[r²SCAN] Ca₃Ni₂Ga₃ (space group Cmcm): imaginary dielectric function ε2 (interband only) at 3 eV = 7.2, imaginary dielectric function ε2 (interband only) at 5 eV = 3.8
[r2SCAN+rVV10 with HSE06 band edges] AlInAs₂ (001) [zincblende (100)]/CaH₂ (001): VBO (film − the substrate) = 1.96 eV, CBO (film − the substrate) = -0.771 eV
[r2SCAN+rVV10] KCaLaCl₆ (space group P3̄1c): principal EFG component Vzz at the Cl site = -2.78 ×10²¹ V/m², η of the EFG at Cl = 0.19, magnitude of the Cl quadrupole coupling constant = 5.49 MHz, highest Cl NQR frequency = 2.76 MHz
[r2SCAN+U] YbFeTeO₆ (space group P3̄1c): total magnetic moment per atom = 0.4 μB/atom
[AMSET without the carriers' screening of phonons (r2SCAN's bands fitted to HSE06's, with spin-orbit coupling)] GaAlAsP (space group R3m): μh (AMSET, 600 K) = 66 cm2/V·s, AMSET power factor S²σ at optimal hole doping at 600 K = 31.6 μW/(cm K²), AMSET-predicted Seebeck coefficient α at nh = 10¹⁹ cm⁻³ and T = 600 K = 391 μV K⁻¹, maximum p-type thermoelectric figure of merit at 600 K (assumed κL) = 0.89, AMSET hole mobility along the second-best axis at 600 K = 79 cm2/V·s, polar optical phonon scattering rate of holes in the pure crystal at 600 K = 41.5 per ps
[r2SCAN+rVV10] NiPdTe₄ (space group P2/m): Ni–Te nearest-neighbor distance = 2.58 Å, Pd–Te nearest-neighbor distance = 2.70 Å
[r2SCAN+U] SrCrP₂O₇ (space group P2₁/c): rms atomic displacement of strontium per Cartesian direction at 298 K = 0.090 Å, rms atomic displacement of chromium per Cartesian direction at 298 K = 0.082 Å, rms atomic displacement of phosphorus per Cartesian direction at 298 K = 0.074 Å, rms atomic displacement of oxygen per Cartesian direction at 298 K = 0.097 Å
[r2SCAN+U] Sr2MnFeO6 (space group Fm-3m) (remark: metallic, and in good metals electrons carry most of the heat): bulk-to-shear modulus ratio = 1.48, longitudinal wave speed cL = 7.12 km/s, transverse speed of sound = 4.24 km/s, average sound velocity = 4.70 km/s, Debye temperature = 622 K, minimum phonon thermal conductivity = 1.7 W/(m K)
[PET-OMat-S (machine-learned potential)] CuInSn (space group P63mc): K0 = 52 GPa
[r²SCAN] ZrWGe4 (space group P6422): E_f = -0.2 eV/atom
[HSE06] HgCd₂Se₃ (space group Cc), interstitial selenium: double donor level (+2/+1) above Ev = 0.27 eV, double donor level (+2/+1) below Ec = 0.66 eV, donor level (+1/0) above Ev = 0.40 eV, donor level (+1/0) below Ec = 0.53 eV
[r2SCAN+rVV10] a-Si₀.₅₄Mg₀.₂₉La₀.₁₁K₀.₀₆O₁.₅₆ (remark: a learned potential made the glass): electronic dielectric constant εel = 2.58, static relative permittivity = 7.57
[r²SCAN] Sc₅PtGa₄ (space group P4/mmm): DOS at EF with SOC = 0.35 per eV per atom
[r2SCAN+U] CuZnV₂O₆ (space group C2/m): total magnetic moment per atom = 0.0 μB/atom
[r²SCAN] YFe₂GeC (space group Cmcm): theoretical VBM–CBM gap = 0.0 eV
[PET-OMat-S (machine-learned potential)] Ba₂HfS₂Se₂ (space group I4/mmm), +2.4% biaxial strain in (001), no Poisson relaxation: strain-induced change in total energy = 13.65 meV per atom, average in-plane normal stress (+ tensile, − compressive) = 2.918 GPa